At the r²SCAN+rVV10 level, C13H14O3S2 (P21) shows a minimum carbon–hydrogen bond distance d_min of 1.08 Å, a shortest C–C distance of 1.37 Å, a minimum oxygen–sulfur bond distance d_min of 1.43 Å, a minimum carbon–oxygen bond distance d_min of 1.46 Å and a minimum carbon–sulfur bond distance d_min of 1.71 Å. At the r²SCAN+U level, CrSnF4 (C2/c) (remark: has imaginary modes; without LO-TO splitting) shows a highest Γ-point phonon frequency of 428 1/cm. At the r²SCAN level, Zr2Ni6Zn (C2/m) shows a DOS at the Fermi level of 0.61 per eV per atom. According to r²SCAN, a (110) slab of BeZnSi2As4 (I-4) (outermost layer BeSiAs2, subsurface ZnSiAs2, from the bulk band edges) has a surface electron affinity χ of 4.0 eV. At the r²SCAN level, Sr2Cu2S3 (C2/m) shows a mean Bader basin volume V_Bader of Sr of 18.4 Å³, a mean Bader basin volume V_Bader of Cu of 16.7 Å³ and a mean Bader basin volume V_Bader of S of 28.9 Å³. According to r²SCAN+rVV10, C22H28K2O14 (P-1) has an average K Bader charge of 0.89 e, an average H Bader charge of 0.39 e, an average C Bader charge of 0.22 e and an average O Bader charge of -1.26 e. At the PBEsol+DMFT level, barium iron tantalate (Ba2FeTaO6) (Fm-3m) (remark: not the ground state) shows a largest lasting magnetic moment of any d shell in the paramagnetic regime of 4.714 μB and a largest instantaneous d-electron local moment of 4.740 μB. According to r²SCAN+SOC, holes in MgGa2TiO6 (R3) has a thermopower at 300 K for a doping level of 1e+18 cm⁻³ of 733 μV/K, a thermopower at 300 K for a doping level of 1e+19 cm⁻³ of 535 μV/K, a thermopower at 300 K for a doping level of 1e+20 cm⁻³ of 345 μV/K and a thermopower at 300 K for a doping level of 1e+21 cm⁻³ of 190 μV/K. At the mBJ level, Mg6SSeTe4 (P3m1) (+3.38% [0001]/[11-20] shear strain) shows a CBM effective mass of 0.34 m_e. At the r²SCAN shifted to the HSE06 gap level, LaCeCu2O2Se2 (P4mm) shows a calculated E_onset − Eg of 0.34 eV, a direct-transition absorption onset at α = 10 × 10⁴ cm⁻¹ of 4.31 eV, a direct optical absorption coefficient α at λ = 589 nm of 0.00 per μm and an ideal solar cell efficiency for a 0.5 μm thick absorber with direct absorption only of 4.8 %. According to r²SCAN, La6Pt2In (C2/m) has a reflectance at 450 nm of 55 %, a reflectance at 550 nm of 61 %, a reflectance at 633 nm of 61 % and a reflectance at 650 nm of 61 %. At the r²SCAN+rVV10 level, the cubic cobalt(111)/cubic MgAu(110) interface shows a work of separation (WoS) of 2.77 J m-2, a shortest interatomic distance across the interface of 2.52 Å and a contact potential difference (CPD) of 0.91 eV. According to r²SCAN+rVV10, Ca2MnSb2 (Cmc21) has a minimum manganese–antimony bond distance d_min of 2.72 Å and a minimum calcium–antimony bond distance d_min of 3.10 Å. According to r²SCAN, BaPdWO6 (P312) has a 2p orbital population per O atom (occupied states) of 4.9 and a centre of gravity of the occupied O 2p states with respect to the top of the valence band of -2.86 eV. At the r²SCAN level, a (10-10) slab of Hf2GaC (P6_3/mmc) shows an electron work function of 3.8 eV. According to r²SCAN+rVV10, CrSn4Se8 (R-3m) has an E_f of -0.5 eV per atom.